Computed values

r²SCAN predicts that Y2PdPtAl4 [Amm2] has an ε_2^inter(0.5 eV) of 36, an ε_2^inter(0.75 eV) of 29, an ε_2^inter(1 eV) of 19, an ε_2^inter(1.25 eV) of 17, an ε_2^inter(1.5 eV) of 27 and an ε_2^inter(2 eV) of 20.